We ran DFT-r2SCAN on wurtzite InBi and found that its volume of the unit cell is 154.3 Å³ and its number of formula units Z is 2.
We ran DFT-PBE on TaNbP2 (space group Pc, no. 7) and found that its volume of the unit cell (8 atoms) is 127.9 Å³.
We ran AM05 on Ti2Te (space group I4/mmm, no. 139) and found that its volume of the unit cell is 106.6 Å³ and its number of formula units Z is 2.
We ran DFT (LDA) on SrSnO3 (space group R-3c, no. 167) and found that its volume of the unit cell (hexagonal axes) is 390.0 Å³ and its number of atoms in the cell is 30.
We ran r2SCAN+U on BaTiF6 (space group R-3m, no. 166) and found that its volume of the unit cell (hexagonal axes) is 343.9 Å³ and its number of formula units Z is 3.
When MoI2 (space group Cmce, no. 64) is calculated with LAK, the volume of the unit cell (Z = 24) is 2740 Å³.
When NbSiC2 (space group P3m1) is calculated with DFT-PBEsol, the volume of the unit cell is 97.15 Å³ and the number of formula units Z is 2.
When LaCeH2Cl4 (space group P-6m2, no. 187) is calculated with r2SCAN+rVV10, the volume of the unit cell is 178.1 Å³, the number of formula units Z is 1 and the volume per atom is 22.26 Å³.
We ran DFT-PBE on NiSnAs2 (space group R3m, no. 160) and found that its volume of the unit cell (hexagonal axes) is 282.0 Å³ and its number of atoms in the cell is 12.
We ran DFT-r2SCAN on TiFeCoSi (space group F-43m, no. 216) and found that its volume of the unit cell is 183.3 Å³, its number of formula units Z is 4 and its volume per atom is 11.45 Å³.
When BaCaCoO4 (space group P21/m) is calculated with r2SCAN+U, the volume of the unit cell is 222.6 Å³ and the number of formula units Z is 2.
We ran r2SCANh on RbNiMoF6 (space group F-43m, no. 216) and found that its volume of the unit cell is 538.2 Å³, its number of formula units Z is 4 and its volume per atom is 14.95 Å³.